Computed values

Q: What does the Bethe-Salpeter equation (on r2SCAN's bands, from G0W0's gap) give for Ti3GeO8 in P-4m2 (gap: G0W0)?
A: The calculated photon energy of the first bright exciton (counted from G0W0's gap) is 4.17 eV.